Formula	Space group	Method	Largest shear thickness coupling k2 [%]	Largest clamped film e31f [C/m²]	Largest harvesting figure [GPa]
Rb3TaO8	I-42m, tetragonal	r2SCAN meta-GGA	5.2	0.45	2.3
MnLa4OSe6	P6_3mc, hexagonal	r2SCAN and HSE06	3.8	0.40	0.77
GaFeMn2O6	P1, triclinic	r2SCAN+U and HSE06	13.2	1.63	17.1
Bi2TeSe2	R3m, rhombohedral	r2SCAN+rVV10 and r2SCAN	1.2	0.47	0.3
NiCr2TiO6	R3	r2SCAN+U and HSE06	3.5	0.77	4.7
PdBaO3	P6_3cm, hexagonal	r2SCAN meta-GGA	0.2	0.17	0.15